Q: What does r²SCAN+SOC give for YRh3Si2 (P6/mmm) (remark: The undoped crystal's own electrons and holes change the coefficient by 10 μV/K or more up to 10²¹ per cm³ at 300 K, up to 10²¹ at 600 K and up to 10²¹ at 900 K, and the second set's often at heavier doping and lower temperature too. Those values, of which some even have their sign reversed, hang on the overlap, and on giving electrons and holes the same relaxation time. HSE06 gives these bands no gap)?
A: The thermopower of the undoped material at 300 K assuming DOS-proportional scattering is -2 μV K⁻¹, the thermopower of the undoped material at 600 K assuming DOS-proportional scattering is -3 μV K⁻¹ and the thermopower of the undoped material at 900 K assuming DOS-proportional scattering is -8 μV K⁻¹.